Computed values

Na₂Se₂O₇(100) slab (P1̄); r2SCAN+rVV10; surface IP 8.0 eV